Calculated properties

CsMn(CN)3 in Fm-3m, No. 225
functional: DFT (r2SCAN)
unit-cell volume: 1016 Å³
number of atoms in the cell: 64
volume per atom: 15.88 Å³

Sc2PN in P4/mmm
functional: PET-OMat-S (machine-learned potential)
unit-cell volume (4 atoms): 61.76 Å³

Zr2H in Pn-3m, No. 224
functional: DFT (r2SCAN)
unit-cell volume: 100.8 Å³
number of atoms in the cell: 6

Pt2Ge in P63/mmc
functional: revPBE
unit-cell volume: 97.41 Å³
number of formula units Z: 2

BaCaMg in I4mm, No. 107
functional: WC
remark: doubtful: it relaxed to a cell whose proportions differ from the given one's by over 8%
unit-cell volume (6 atoms): 228.7 Å³

Ba2CrNbS4O2 in I4/mmm, No. 139
functional: MS1
remark: not the ground state
unit-cell volume: 392.7 Å³
number of atoms in the cell: 20
volume per atom: 19.64 Å³

Mn2CuGa in F-43m, No. 216
functional: PET-OMat-S (machine-learned potential)
unit-cell volume (16 atoms): 204.2 Å³

Cs4Ca2TeS3 in Cm, No. 8
functional: hybrid DFT (HSE06)
unit-cell volume (20 atoms): 829.1 Å³